Hf3In2Ti3 [Pmmm]; r²SCAN; energy above hull 18 meV/atom; cohesive energy 4.91 eV/atom; states at Fermi level 0.70 per eV per atom; unenhanced Sommerfeld coefficient 13.20 mJ/(mol K²); density 9.44 g/cm³; formation energy with spin-orbit coupling -0.174 eV/atom